First-principles data

r2SCAN gives rhombohedral Co5 Ga2 Y2 in #166 a shear modulus of 55.6 GPa, a Young's modulus of 145 GPa, a Poisson ratio of 0.30, a density of 7.51 g/cm³, a hydrostatic bulk modulus of 121 GPa and a universal anisotropy index of 0.36. r²SCAN+rVV10 predicts that triclinic O21 S6 Sb2 in #2 has a shear modulus of 15.5 GPa, a Young's modulus of 38.9 GPa, a Poisson ratio of 0.25, a density of 3.35 g/cm³, a hydrostatic bulk modulus of 25.1 GPa and a universal anisotropy index of 1.8.